compound	symmetry	theory	anisotropic Migdal–Eliashberg critical temperature T_c calculated with r²SCAN [K]
Pb2La4ICl2	P-3m1	anisotropic Eliashberg theory in r2SCAN	0.0